| Formula | Space group | Theory | Highest polar longitudinal frequency [cm-1] |
|---|---|---|---|
| Ba<sub>3</sub>GaN<sub>3</sub> | P6<sub>3</sub>/m | r2SCAN | 583 |
| Y(SeO3)F | P21/m | r2SCAN | 905 |